First-principles data

Sr3GeN3 [R-3] was studied in r2SCAN + SOC (remark: The undoped crystal's own electrons and holes change the coefficient by 10 μV/K or more up to 10¹⁹ per cm³ at 600 K and up to 10²⁰ at 900 K, and the second set's often at heavier doping and lower temperature too. Those values, of which some even have their sign reversed, hang on the gap, and on giving electrons and holes the same relaxation time. r2SCAN usually makes a gap too narrow. HSE06 gives these bands a gap of 0.79 eV), where its thermoelectric power of the undoped crystal parallel to the a axis at 300 K equals -437 μV K⁻¹, its thermoelectric power of the undoped crystal parallel to the a axis at 600 K equals -252 μV K⁻¹, its thermoelectric power of the undoped crystal parallel to the a axis at 900 K equals -185 μV K⁻¹, its intrinsic S$_{cc}$(300 K) equals 541 μV K⁻¹, its intrinsic S$_{cc}$(600 K) equals 272 μV K⁻¹ and its intrinsic S$_{cc}$(900 K) equals 156 μV K⁻¹. Within HSE06 + SOC, orthorhombic PdSe$_2$ is found to have a thermoelectric power of the undoped crystal parallel to the a axis at 300 K of -909 μV K⁻¹, a thermoelectric power of the undoped crystal parallel to the a axis at 600 K of -485 μV K⁻¹, a thermoelectric power of the undoped crystal parallel to the a axis at 900 K of -330 μV K⁻¹, an undoped b-axis Seebeck coefficient at 300 K of -840 μV K⁻¹, an undoped b-axis Seebeck coefficient at 600 K of -474 μV K⁻¹ and an undoped b-axis Seebeck coefficient at 900 K of -345 μV K⁻¹. Within HSE06 + SOC, SrZn$_2$As$_2$ [P$\bar{3}$m1, no. 164] is found to have a thermoelectric power of the undoped crystal parallel to the a axis at 600 K of -479 μV K⁻¹, a thermoelectric power of the undoped crystal parallel to the a axis at 900 K of -365 μV K⁻¹, an intrinsic S$_{cc}$(600 K) of 905 μV K⁻¹ and an intrinsic S$_{cc}$(900 K) of 587 μV K⁻¹. Ba$_2$ZnBiSb [Cmc2$_1$, no. 36] was studied in r2SCAN + SOC (remark: The undoped crystal's own electrons and holes change the coefficient by 10 μV/K or more up to 10¹⁸ per cm³ at 300 K, up to 10¹⁹ at 600 K and up to 10¹⁹ at 900 K, and the second set's often at heavier doping and lower temperature too. Those values, of which some even have their sign reversed, hang on the gap, and on giving electrons and holes the same relaxation time. r2SCAN usually makes a gap too narrow. HSE06 gives these bands a gap of 0.25 eV), where its S$_{undoped}$(300 K) equals -79 μV K⁻¹, its S$_{undoped}$(600 K) equals -38 μV K⁻¹ and its S$_{undoped}$(900 K) equals -23 μV K⁻¹. Ge$_2$SeS [R3m, no. 160] was studied in r2SCAN + SOC (remark: The undoped crystal's own electrons and holes change the coefficient by 10 μV/K or more up to 10¹⁹ per cm³ at 600 K and up to 10²⁰ at 900 K, and the second set's often at heavier doping and lower temperature too. Those values, of which some even have their sign reversed, hang on the gap, and on giving electrons and holes the same relaxation time. r2SCAN usually makes a gap too narrow. HSE06 gives these bands a gap of 0.64 eV), where its thermoelectric power of the undoped crystal parallel to the a axis at 300 K equals -525 μV K⁻¹, its thermoelectric power of the undoped crystal parallel to the a axis at 600 K equals -313 μV K⁻¹, its thermoelectric power of the undoped crystal parallel to the a axis at 900 K equals -237 μV K⁻¹, its intrinsic S$_{cc}$(600 K) equals 145 μV K⁻¹ and its intrinsic S$_{cc}$(900 K) equals 104 μV K⁻¹. Ba$_3$Si$_2$P$_4$ [C2/c, no. 15] was studied in r2SCAN + SOC (remark: The undoped crystal's own electrons and holes change the coefficient by 10 μV/K or more up to 10¹⁹ per cm³ at 900 K, and the second set's often at heavier doping and lower temperature too. Those values, of which some even have their sign reversed, hang on the gap, and on giving electrons and holes the same relaxation time. r2SCAN usually makes a gap too narrow. HSE06 gives these bands a gap of 1.24 eV), where its S$_{undoped}$(600 K) equals -476 μV K⁻¹ and its S$_{undoped}$(900 K) equals -375 μV K⁻¹. Within r2SCAN + SOC, hexagonal GeSe (remark: The undoped crystal's own electrons and holes change the coefficient by 10 μV/K or more up to 10¹⁹ per cm³ at 300 K, up to 10²⁰ at 600 K and up to 10²⁰ at 900 K, and the second set's often at heavier doping and lower temperature too. Those values, of which some even have their sign reversed, hang on the gap, and on giving electrons and holes the same relaxation time. r2SCAN usually makes a gap too narrow. HSE06 gives these bands a gap of 0.21 eV) is found to have a thermoelectric power of the undoped crystal parallel to the a axis at 300 K of -188 μV K⁻¹, a thermoelectric power of the undoped crystal parallel to the a axis at 600 K of -133 μV K⁻¹, a thermoelectric power of the undoped crystal parallel to the a axis at 900 K of -115 μV K⁻¹ and an intrinsic S$_{cc}$(300 K) of 17 μV K⁻¹. Within r2SCAN + SOC, Rb$_3$BAs$_2$ [C2/c, no. 15] is found to have a Seebeck coefficient S of the undoped material in its most conductive direction at 900 K of -944 μV K⁻¹, an undoped Seebeck coefficient along the second-best conducting direction at 900 K of -751 μV K⁻¹ and a zero-doping Seebeck coefficient at 900 K in the third most conductive principal direction of -642 μV K⁻¹. Within r2SCAN + SOC, stannite CuZn$_2$GaSe$_4$ (remark: The undoped crystal's own electrons and holes change the coefficient by 10 μV/K or more up to 10¹⁸ per cm³ at 900 K, and the second set's often at heavier doping and lower temperature too. Those values hang on the gap, and on giving electrons and holes the same relaxation time. r2SCAN usually makes a gap too narrow. HSE06 gives these bands a gap of 1.73 eV) is found to have a thermoelectric power of the undoped crystal parallel to the a axis at 600 K of -658 μV K⁻¹, a thermoelectric power of the undoped crystal parallel to the a axis at 900 K of -432 μV K⁻¹, an intrinsic S$_{cc}$(600 K) of -647 μV K⁻¹ and an intrinsic S$_{cc}$(900 K) of -434 μV K⁻¹. TaRhGe [Pnma, no. 62] was studied in HSE06 + SOC, where its intrinsic S$_{cc}$(300 K) equals 10 μV K⁻¹, its intrinsic S$_{cc}$(600 K) equals 8 μV K⁻¹ and its intrinsic S$_{cc}$(900 K) equals 4 μV K⁻¹. AuSiP [R3m, no. 160] was studied in r2SCAN + SOC (remark: The undoped crystal's own electrons and holes change the coefficient by 10 μV/K or more up to 10¹⁹ per cm³ at 900 K, and the second set's often at heavier doping and lower temperature too. Those values hang on the gap, and on giving electrons and holes the same relaxation time. r2SCAN usually makes a gap too narrow. HSE06 gives these bands a gap of 1.34 eV), where its S$_{undoped}$(600 K) equals -466 μV K⁻¹ and its S$_{undoped}$(900 K) equals -304 μV K⁻¹. Al$_2$SiO [I$\bar{4}$2d, no. 122] was studied in HSE06 + SOC, where its thermoelectric power of the undoped crystal parallel to the a axis at 300 K equals 30 μV K⁻¹, its thermoelectric power of the undoped crystal parallel to the a axis at 600 K equals 32 μV K⁻¹, its thermoelectric power of the undoped crystal parallel to the a axis at 900 K equals 31 μV K⁻¹, its intrinsic S$_{cc}$(300 K) equals -1 μV K⁻¹, its intrinsic S$_{cc}$(600 K) equals -10 μV K⁻¹ and its intrinsic S$_{cc}$(900 K) equals -13 μV K⁻¹. Ba$_2$ZnSb$_2$ [Ibam, no. 72] was studied in HSE06 + SOC, where its intrinsic S$_{cc}$(300 K) equals 354 μV K⁻¹, its intrinsic S$_{cc}$(600 K) equals 261 μV K⁻¹ and its intrinsic S$_{cc}$(900 K) equals 185 μV K⁻¹. Within r2SCAN + SOC, MgCdTe$_2$ [P3m1, no. 156] (remark: The undoped crystal's own electrons and holes change the coefficient by 10 μV/K or more up to 10¹⁸ per cm³ at 900 K, and the second set's often at heavier doping and lower temperature too. Those values hang on the gap, and on giving electrons and holes the same relaxation time. r2SCAN usually makes a gap too narrow. HSE06 gives these bands a gap of 1.52 eV) is found to have a S$_{undoped}$(600 K) of -622 μV K⁻¹ and a S$_{undoped}$(900 K) of -430 μV K⁻¹. Within HSE06 + SOC, weberite-type Ag$_2$Te$_2$O$_7$ is found to have a thermoelectric power of the undoped crystal parallel to the a axis at 600 K of -514 μV K⁻¹, a thermoelectric power of the undoped crystal parallel to the a axis at 900 K of -356 μV K⁻¹, an undoped b-axis Seebeck coefficient at 600 K of -470 μV K⁻¹, an undoped b-axis Seebeck coefficient at 900 K of -335 μV K⁻¹, an intrinsic S$_{cc}$(600 K) of -476 μV K⁻¹ and an intrinsic S$_{cc}$(900 K) of -347 μV K⁻¹. Within r2SCAN + SOC, SrCa3Ge2 [Pmc21] (remark: The undoped crystal's own electrons and holes change the coefficient by 10 μV/K or more up to 10¹⁸ per cm³ at 600 K and up to 10¹⁹ at 900 K, and the second set's often at heavier doping and lower temperature too. Those values, of which some even have their sign reversed, hang on the gap, and on giving electrons and holes the same relaxation time. r2SCAN usually makes a gap too narrow. HSE06 gives these bands a gap of 0.81 eV) is found to have a thermoelectric power of the undoped crystal parallel to the a axis at 600 K of -559 μV K⁻¹, a thermoelectric power of the undoped crystal parallel to the a axis at 900 K of -381 μV K⁻¹, an undoped b-axis Seebeck coefficient at 600 K of -543 μV K⁻¹, an undoped b-axis Seebeck coefficient at 900 K of -423 μV K⁻¹, an intrinsic S$_{cc}$(600 K) of 274 μV K⁻¹ and an intrinsic S$_{cc}$(900 K) of 83 μV K⁻¹. Au$_4$SnP$_{10}$ [R3m, no. 160] was studied in r2SCAN + SOC (remark: The undoped crystal's own electrons and holes change the coefficient by 10 μV/K or more up to 10²⁰ per cm³ at 300 K, up to 10²⁰ at 600 K and up to 10²¹ at 900 K, and the second set's often at heavier doping and lower temperature too. Those values, of which some even have their sign reversed, hang on the overlap, and on giving electrons and holes the same relaxation time. r2SCAN can close a real gap. HSE06 gives these bands no gap), where its S$_{undoped}$(300 K) equals 0 μV K⁻¹, its S$_{undoped}$(600 K) equals -6 μV K⁻¹ and its S$_{undoped}$(900 K) equals -18 μV K⁻¹. Zn$_2$TeSe [P3m1, no. 156] was studied in HSE06 + SOC, where its thermoelectric power of the undoped crystal parallel to the a axis at 600 K equals -265 μV K⁻¹, its thermoelectric power of the undoped crystal parallel to the a axis at 900 K equals -206 μV K⁻¹, its intrinsic S$_{cc}$(600 K) equals -1000 μV K⁻¹ and its intrinsic S$_{cc}$(900 K) equals -701 μV K⁻¹. Within r2SCAN + SOC, BiCdSe$_2$I [C2/m, no. 12] (remark: The undoped crystal's own electrons and holes change the coefficient by 10 μV/K or more up to 10¹⁸ per cm³ at 900 K, and the second set's often at heavier doping and lower temperature too. Those values hang on the gap, and on giving electrons and holes the same relaxation time. r2SCAN usually makes a gap too narrow. HSE06 gives these bands a gap of 1.58 eV) is found to have a Seebeck coefficient S of the undoped material in its most conductive direction at 600 K of -699 μV K⁻¹, a Seebeck coefficient S of the undoped material in its most conductive direction at 900 K of -485 μV K⁻¹, an undoped Seebeck coefficient along the second-best conducting direction at 900 K of 466 μV K⁻¹ and a zero-doping Seebeck coefficient at 900 K in the third most conductive principal direction of 314 μV K⁻¹. HgCd2Te2Se [Cmc21] was studied in HSE06 + SOC, where its S$_{undoped}$(600 K) equals -528 μV K⁻¹ and its S$_{undoped}$(900 K) equals -350 μV K⁻¹. TiSnS$_3$ [Pnma, no. 62] was studied in HSE06 + SOC, where its S$_{undoped}$(600 K) equals 180 μV K⁻¹ and its S$_{undoped}$(900 K) equals 111 μV K⁻¹. Within r2SCAN + SOC, CdInSbSe [R3m, no. 160] (remark: The undoped crystal's own electrons and holes change the coefficient by 10 μV/K or more up to 10¹⁸ per cm³ at 300 K, up to 10¹⁹ at 600 K and up to 10²⁰ at 900 K, and the second set's often at heavier doping and lower temperature too. Those values, of which some even have their sign reversed, hang on the gap, and on giving electrons and holes the same relaxation time. r2SCAN usually makes a gap too narrow. HSE06 gives these bands a gap of 0.18 eV) is found to have a thermoelectric power of the undoped crystal parallel to the a axis at 300 K of 25 μV K⁻¹, a thermoelectric power of the undoped crystal parallel to the a axis at 600 K of 29 μV K⁻¹, a thermoelectric power of the undoped crystal parallel to the a axis at 900 K of 24 μV K⁻¹, an intrinsic S$_{cc}$(300 K) of -139 μV K⁻¹, an intrinsic S$_{cc}$(600 K) of -167 μV K⁻¹ and an intrinsic S$_{cc}$(900 K) of -171 μV K⁻¹. Within r2SCAN + SOC, CoAsS [Pmn2$_1$, no. 31] (remark: The undoped crystal's own electrons and holes change the coefficient by 10 μV/K or more up to 10¹⁹ per cm³ at 300 K, up to 10²⁰ at 600 K and up to 10²⁰ at 900 K, and the second set's often at heavier doping and lower temperature too. Those values hang on the gap, and on giving electrons and holes the same relaxation time. r2SCAN usually makes a gap too narrow. HSE06 gives these bands a gap of 0.78 eV) is found to have an intrinsic S$_{cc}$(300 K) of -17 μV K⁻¹, an intrinsic S$_{cc}$(600 K) of -27 μV K⁻¹ and an intrinsic S$_{cc}$(900 K) of -33 μV K⁻¹. SrB$_6$ [Pm$\bar{3}$m, no. 221] was studied in HSE06 + SOC, where its S$_{undoped}$(300 K) equals -33 μV K⁻¹, its S$_{undoped}$(600 K) equals -18 μV K⁻¹ and its S$_{undoped}$(900 K) equals -18 μV K⁻¹.